First-principles data

At the r2SCAN meta-GGA level, RuBa₂OF₆ (Cc, #9) shows a mean phonon frequency (Ba) of 98 cm-1, a mean phonon frequency (Ru) of 269 cm-1, a mean phonon frequency (O) of 484 cm-1 and a mean phonon frequency (F) of 261 cm-1.
At the r²SCAN+rVV10 level, SrTeO₃·H₂O (P2₁/c, #14) shows a mean phonon frequency (Sr) of 138 cm-1, a mean phonon frequency (H) of 1675 cm-1, a mean phonon frequency (Te) of 183 cm-1 and a mean phonon frequency (O) of 391 cm-1.
At the r2SCAN meta-GGA level, AgGa3As2Se2 (P-4m2) shows a mean phonon frequency (Ag) of 73 cm-1, a mean phonon frequency (Ga) of 173 cm-1, a mean phonon frequency (As) of 189 cm-1 and a mean phonon frequency (Se) of 150 cm-1.
At the r²SCAN+U level, NdVO₃ (neodymium vanadium oxide) (P1̄, #2) shows a mean phonon frequency (Nd) of 134 cm-1, a mean phonon frequency (V) of 310 cm-1 and a mean phonon frequency (O) of 416 cm-1.
At the r2SCAN meta-GGA level, copper selenophosphate (Cu₃PSe₄) (Pmn2₁, #31) shows a mean phonon frequency (Cu) of 123 cm-1, a mean phonon frequency (P) of 318 cm-1 and a mean phonon frequency (Se) of 156 cm-1.
According to r²SCAN+U, LaCuFeO4(O2) (P1) has a mean phonon frequency (La) of 128 cm-1, a mean phonon frequency (Cu) of 256 cm-1, a mean phonon frequency (Fe) of 252 cm-1 and a mean phonon frequency (O) of 399 cm-1.
According to r2SCAN meta-GGA, BaPtS₂O₈ (C2/m, #12) has a mean phonon frequency (Ba) of 89 cm-1, a mean phonon frequency (Pt) of 142 cm-1, a mean phonon frequency (S) of 675 cm-1 and a mean phonon frequency (O) of 514 cm-1.
At the r²SCAN+U level, ordered K₂.₅Na₀.₅CeS₃O₁₂ (C2/m, #12) shows a mean phonon frequency (K) of 127 cm-1, a mean phonon frequency (Na) of 196 cm-1, a mean phonon frequency (Ce) of 129 cm-1, a mean phonon frequency (S) of 681 cm-1 and a mean phonon frequency (O) of 498 cm-1.
According to r2SCAN meta-GGA, BaPd₂O₃ (barium palladium oxide) (I4₁/amd, #141) has a mean phonon frequency (Ba) of 82 cm-1, a mean phonon frequency (Pd) of 200 cm-1 and a mean phonon frequency (O) of 433 cm-1.
According to r²SCAN+U, Cr2VMoO6 (R3) has a mean phonon frequency (Cr) of 300 cm-1, a mean phonon frequency (V) of 294 cm-1, a mean phonon frequency (Mo) of 227 cm-1 and a mean phonon frequency (O) of 468 cm-1.
At the r2SCAN meta-GGA level, RbNaTiO₃ (rubidium sodium titanium oxide) (C2/c, #15) shows a mean phonon frequency (Rb) of 87 cm-1, a mean phonon frequency (Na) of 220 cm-1, a mean phonon frequency (Ti) of 354 cm-1 and a mean phonon frequency (O) of 404 cm-1.
According to r2SCAN meta-GGA, CuBeGaSe₃ (copper beryllium gallium selenide) (Cm, #8) has a mean phonon frequency (Cu) of 125 cm-1, a mean phonon frequency (Be) of 441 cm-1, a mean phonon frequency (Ga) of 178 cm-1 and a mean phonon frequency (Se) of 166 cm-1.